## Te in place of N at the interface of Pd(001) on GaN(0001), 1.42×10¹⁴ per cm²
HSE06 results
remark: an idealized interface; the same calculation in r2SCAN failed its lab check on Si and Ge
energy at the N site in bulk GaN relative to the main interface site: 3.64 eV
relative energy for N-site substitution in the fourth GaN atomic layer (main interface site = 0): 2.40 eV
site energy when replacing nitrogen in the second atomic layer of GaN, with the main interface site taken as zero: -0.03 eV

## substitutional In at the SiO2/Si(110) interface, Si site, abrupt interface model, 1.59×10¹⁴ atoms/cm²
r2SCAN results
remark: energies inside the insulator are largely the cost of charging the slab; an idealized interface; this method failed its lab check
relative energy E_rel on an interior Si lattice site (main interface site taken as zero): 0.20 eV
relative energy when substituting for Si in the 5th Si atomic layer (main interface site = 0): 0.16 eV
E_rel (substitutional, Si atomic layer 3, main interface site = 0): 0.00 eV
dopant energy on the Si lattice site in the second Si atomic layer from the interface, relative to the primary interface site: 0.02 eV
relative energy when substituting for Si in the first Si atomic layer (main interface site = 0): 0.32 eV
energy at the Si site in bulk SiO2 relative to the main interface site: 5.33 eV

## interfacial Ga occupying an Ge-or-Si site in the C49-TiSi2(010)/Si0.5Ge0.5(001) contact, 1.62×10¹⁴ atoms/cm²
r2SCAN results
remark: a nearly equal site gives another shift; an idealized interface; this method failed its lab check
dopant energy at an Si lattice site in layer 1 of C49-TiSi2, with the main interface site as zero: 0.03 eV
relative substitution energy, Si site, C49-TiSi2 bulk, vs. main interface site: 0.37 eV

## H as an interstitial at the interface of TiGe2(010) on Ge(001), 1.24×10¹⁴ per cm²
r2SCAN results
remark: another sort of site lies lower; the contact is strongly strained; an idealized interface; this method failed its lab check
E(interstitial in Ge interior) − E(main interface site): 1.60 eV
relative energy when substituting for Ge in the first TiGe2 atomic layer (main interface site = 0): -0.16 eV
relative energy of the interface interstitial (main interface site as zero): 0.00 eV
ΔE (main interface site → interstitial site in bulk TiGe2): 0.39 eV